Simulation summary

r²SCAN run on stannite GaZn2CuS4 (101) surface finished: specific surface energy = 0.64 J m⁻²
r²SCAN run on NbNiSr2O6 (110) surface (I4/m) finished: specific surface energy = 1.35 J m⁻²
HSE12s+SOC run on HfSr2S4 (100) surface (Pbam), 10.9 Å slab (remark: doubtful: it includes the strain energy of another functional's geometry) finished: specific surface energy = 0.87 J m⁻²
r²SCAN run on Ca4Co3C5 (P-1), (001) surface finished: specific surface energy = 0.97 J m⁻²
r2SCAN+rVV10 run on Zr3MgN (221) surface (Pm-3m) finished: specific surface energy = 2.17 J m⁻²
r²SCAN run on CaGe2O5 (110) surface (P-1) finished: specific surface energy = 0.68 J m⁻²
r2SCAN+rVV10 run on hafnium disulfide (0001) surface (R-3m), S termination above Hf, S and S finished: specific surface energy = 0.16 J m⁻²
r2SCAN+rVV10 run on SnAlMo3Nb3 (120) surface (Pmm2) finished: specific surface energy = 2.77 J m⁻²
r²SCAN run on ordered Mg0.75Hg0.25Te (331) surface (P-43m) finished: specific surface energy = 0.40 J m⁻²
r²SCAN run on V5Ge3C (21-32) surface (P63/mcm) finished: specific surface energy = 2.01 J m⁻²
r²SCAN run on WTi2O6 (10-11) surface (P-31m), O termination above O and Ti finished: specific surface energy = 1.16 J m⁻²
r2SCAN+rVV10 run on NiCoFe2 (11-20) surface (R3m), 7.4 Å slab (remark: doubtful: it includes the strain energy of another functional's geometry) finished: specific surface energy = 2.63 J m⁻²
PBEsol run on NiLaAs2 (100) surface (P4/nmm), 7.9 Å slab finished: specific surface energy = 0.98 J m⁻²
r2SCAN+SOC run on AlGa3N2As2 (010) surface (Cm), 3.5 Å slab (remark: doubtful: it includes the strain energy of another functional's geometry) finished: specific surface energy = 0.12 J m⁻²
r²SCAN run on Al2Ac (0001) surface (P6/mmm) finished: specific surface energy = 1.20 J m⁻²
r2SCAN+rVV10 run on Pd2Se3 (0001) surface (R-3m) finished: specific surface energy = 0.30 J m⁻²
r²SCAN run on Sr7PtGa16Te16Se16 (P2), (100) surface finished: specific surface energy = 0.34 J m⁻²
r²SCAN run on arsenic pentoxide (100) surface (P41212), 2 O termination above As finished: specific surface energy = 0.81 J m⁻²
PBEsol run on Bi2Hg4Rb3 (112) surface (C2/m) finished: specific surface energy = 0.26 J m⁻²
TM run on SnPd4Y2 (10-11) surface (R-3m), 3.9 Å slab (remark: doubtful: it includes the strain energy of another functional's geometry) finished: specific surface energy = 1.77 J m⁻²
r²SCAN run on Cr3Sc2S12 (023) surface (C2/m) finished: specific surface energy = 0.41 J m⁻²
r²SCAN run on FeMnGe (01-12) surface (P-3m1) finished: specific surface energy = 1.34 J m⁻²
r²SCAN run on Ru6WTi7 (12-32) surface (R-3) finished: specific surface energy = 3.07 J m⁻²
r2SCAN+SOC run on Au3BaSi (100) surface (I4mm), 9.3 Å slab (remark: doubtful: it includes the strain energy of another functional's geometry) finished: specific surface energy = 0.74 J m⁻²